* TiW₂Al₂ (P4/mbm): PBEsol+DMFT electronic specific heat coefficient C_el/T 4.670 mJ/(mol K²)
* a-Si₄₃H₃₆N₂₁ (density 2.066 g/cm³): r2SCAN+rVV10 (remark: a learned potential made the glass) phonon entropy at 300 K 1.41 k_B per atom, ZPE 138 meV per atom
* LaZr₃N₅ (Cmcm): PET-MAD, harmonic, at constant volume, on a structure that the potential relaxed and DFT didn't harmonic phonon heat capacity at 298 K calculated with a machine-learned potential 177.3 J/(mol K)
* K₃MoO₃(PO₄) (C2/m): r²SCAN isochoric molar heat capacity at 50 K 60 J/(mol K), isochoric molar heat capacity at 100 K 124 J/(mol K), isochoric molar heat capacity at 200 K 188 J/(mol K), isochoric molar heat capacity at 298 K 223 J/(mol K), isochoric molar heat capacity at 600 K 270 J/(mol K), isochoric molar heat capacity at 1000 K 288 J/(mol K)
* LaMg₂Ni₉ (R3̄m): r²SCAN energy above the convex hull 8 meV per atom, crystal binding energy relative to isolated atoms 4.30 eV atom⁻¹, density of states at the Fermi level 0.67 per eV per atom, unenhanced Sommerfeld coefficient γ 19.0 mJ/(mol K²), calculated density 7.39 g cm⁻³; vs observed: density 7.11 g/cm³
* Ta₄W₂Ga₃C₃ (C2/c): r²SCAN energy above the convex hull 92 meV per atom, crystal binding energy relative to isolated atoms 6.96 eV atom⁻¹, density of states at the Fermi level 0.36 per eV per atom, unenhanced Sommerfeld coefficient γ 10.3 mJ/(mol K²), calculated density 13.36 g cm⁻³, SOC-corrected formation energy -0.361 eV atom⁻¹
* TbNi₂Ge₂ (I4/mmm): PBEsol+DMFT electronic specific heat coefficient C_el/T 8.690 mJ/(mol K²)
* LaHfTaO₆ (P3̄1c): r²SCAN isochoric molar heat capacity at 50 K 36.9 J/(mol K), isochoric molar heat capacity at 100 K 79.2 J/(mol K), isochoric molar heat capacity at 200 K 140.4 J/(mol K), isochoric molar heat capacity at 298 K 174.6 J/(mol K), isochoric molar heat capacity at 600 K 208.8 J/(mol K), isochoric molar heat capacity at 1000 K 218.7 J/(mol K)
* Co₄NiRh₂Pt₂ (C2/m): r²SCAN energy above the convex hull 47 meV per atom, crystal binding energy relative to isolated atoms 5.14 eV atom⁻¹, density of states at the Fermi level 0.74 per eV per atom, unenhanced Sommerfeld coefficient γ 15.66 mJ/(mol K²), calculated density 12.88 g cm⁻³, SOC-corrected formation energy -0.042 eV atom⁻¹
* a-Ge₂₉Sb₇Te₆₄: r2SCAN+rVV10 (remark: a learned potential made the glass) phonon entropy at 300 K 5.71 k_B per atom, ZPE 19.7 meV per atom
* Ba₃LuPd₂O₉ (P6₃/mmc): r²SCAN energy above the convex hull 0.0 meV per atom, crystal binding energy relative to isolated atoms 5.11 eV atom⁻¹, density of states at the Fermi level 0.51 per eV per atom, unenhanced Sommerfeld coefficient γ 18.0 mJ/(mol K²), calculated density 7.24 g cm⁻³
* Fe2Pd8Sb (C2/m): r²SCAN energy above the convex hull 24 meV per atom, crystal binding energy relative to isolated atoms 4.29 eV atom⁻¹, density of states at the Fermi level 0.51 per eV per atom, unenhanced Sommerfeld coefficient γ 13.3 mJ/(mol K²), calculated density 10.86 g cm⁻³, SOC-corrected formation energy -0.228 eV atom⁻¹
* La₂AsS (P4/mmm): PET-OMAD-S (machine-learned potential) entropy at 298.15 K 156.72 J/(mol K)
* Sc₄BiSb₃ (I4/mmm): r2SCAN+rVV10 energy above the convex hull 5 meV per atom, crystal binding energy relative to isolated atoms 4.53 eV atom⁻¹, density of states at the Fermi level 0.15 per eV per atom, unenhanced Sommerfeld coefficient γ 2.88 mJ/(mol K²), calculated density 6.13 g cm⁻³, SOC-corrected formation energy -1.058 eV atom⁻¹
* CaPdPtAu₄ (I4̄m2): PBEsol+DMFT electronic specific heat coefficient C_el/T 6.601 mJ/(mol K²)
* Ag₂ZnIn₂ (C2/c): r²SCAN energy above the convex hull 75 meV per atom, crystal binding energy relative to isolated atoms 2.39 eV atom⁻¹, density of states at the Fermi level 0.30 per eV per atom, unenhanced Sommerfeld coefficient γ 3.55 mJ/(mol K²), calculated density 8.60 g cm⁻³